Simulation summary

When Hg5I2 [C2/m] is calculated with r2SCAN+rVV10 shifted to the HSE06 gap, the refractive index at 589 nm approximately along c* is 3.67, the index of refraction along b at a wavelength of 589 nm is 3.79 and the n(589 nm) at 3° from the a axis is 5.08. We ran DFT-r2SCAN on Ca$_2$Mg$_9$Y [R$\bar{3}$m] and found that its average volume per atom is 26.5 A^3/atom. We ran DFT-HSE06 on Al$_2$LuO$_6$Y [P$\bar{3}$m1] (ε = +2% along [1$\bar{1}$00], all other strain components zero) and found that its computed E$_g$^dir is 5.558 eV. When CaNiO$_3$ [P6$_3$mc] is calculated with r2SCAN+U (remark: has imaginary modes; without LO-TO splitting), the top zone-centre optical mode is 709 cm^-1. We ran optB88-vdW on manganese bromide [P$\bar{3}$m1] (remark: in its own antiferromagnetic order) and found that its total magnetic moment per atom is 0.00 Bohr magnetons per atom. We ran DFT-r2SCAN on Se$_4$Zr$_5$ [I4/m] and found that its density ρ is 6.40 g/cm³, its energy above the lowest-energy combination of other phases is 108 meV per atom, its atomization energy per atom is 5.56 eV per atom and its total DOS at the Fermi energy is 0.64 per eV per atom. We ran r2SCAN+rVV10 on FeTaTe$_3$ [P2$_1$/m] and found that its total magnetic moment per atom is 0.00 Bohr magnetons per atom. We ran r2SCAN+D3(BJ)-ATM on Ag2InGaSe4 [I-42m] and found that its formation enthalpy is -0.50 eV per atom. We ran DFT-r2SCAN on FeNi$_2$Pt$_8$ [C2/m] and found that its size of the spin moment per iron atom with spin-orbit interaction included is 3.48 Bohr magnetons, its size of the spin moment per nickel atom with spin-orbit interaction included is 0.99 Bohr magnetons, its size of the spin moment per platinum atom with spin-orbit interaction included is 0.32 Bohr magnetons and its total spin magnetization with SOC is 7.66 μB per formula unit. When K₄Cu₃O₂(BO₃) [P2₁/m] (temperature: 300) is calculated with r2SCAN+U, the r2SCAN+U BTE 4ph share of heat-carrying phonon scattering at T = 300 K is 28.4 % and the MFP above which phonons contribute half of κ$_L$ at 300 K from the Boltzmann transport equation with r²SCAN+U is 12.4 nm. We ran DFT-HSE06 on the Cr$_2$GaO$_8$Rb (11$\bar{2}$) surface [C2/m] (terminated by O over O and 2 O, from the bulk band edges) and found that its surface electron affinity (EA) is 5.04 eV. When AlAs$_3$B$_2$GaP [Pm] is calculated with DFT-HSE06, the average P nearest-neighbor distance is 1.976 Å and the average As nearest-neighbor distance is 2.147 Å.